Hf3N [P6322], (10-10) surface by r2SCAN → surface energy 2.31 J m-2
ScMgAu2Zn2 [P-3m1], (10-10)-oriented surface, AuZn-terminated, with AuZn beneath and, on the other side, ScMg-terminated, with AuZn beneath by r2SCAN → mean E_surf 1.42 J m-2, average isotropic surface stress (positive = tensile) 0.3 N/m
NiPd3Se8 [C2/m] by r2SCAN+rVV10 → unscreened Drude plasma energy 4.13 eV, minimum unscreened plasma energy over polarizations 3.90 eV, −ε1/ε2 at 633 nm 0.33, fraction of incident sunlight absorbed by an opaque specimen 33 %, visible light transmittance of a 10 nm film 18 %
Mg2Ir4In2B [I4/mmm] by r2SCAN → ωp 5.44 eV, root-mean-square Fermi velocity 8.36 ×10⁵ m/s, ρ0 × λ 14.4 ×10⁻¹⁶ Ω m², smallest principal plasma frequency 4.86 eV, highest plasma frequency ωp in any direction 6.43 eV, ρ × λ (best axis) 10.8 ×10⁻¹⁶ Ω m²
YSc2InN4 [I4/mmm], +2% uniaxial strain along [110], other dimensions held by PBEsol → strain energy per atom 5.163 meV atom⁻¹, longitudinal stress in uniaxial tension (+) or compression (−) 6.638 GPa
Ca4PdPt2Ag [R-3m] by r2SCAN → unscreened Drude plasma energy 4.48 eV, energy of the lowest plasmon mode 10.02 eV, −ε1/ε2 at 633 nm 1.1, fraction of incident sunlight absorbed by an opaque specimen 34 %, visible light transmittance of a 10 nm film 39 %, hyperbolic bandwidth 0.00 eV
Na4Co3PaO8 [C2/m] by r2SCAN+U → total spin magnetization with SOC 2.00 μB per formula unit
PdTaF6 [C2/m] by r2SCAN+rVV10 → electron m* (∥ b) 25 m_0, effective electron mass at 2° to the c direction 50 m_0